{"compound": "V3MoS5Se3", "space_group": "P3m1", "method": "rVV10", "remark": "another spin order may be lower", "magnetic moment per formula unit [μB]": 2.63}
{"compound": "VFeCoAg", "space_group": "Pmmm", "method": "PBEsol+SOC", "remark": "doubtful; another spin order may be lower", "magnetic moment [μB/formula unit]": 0.93}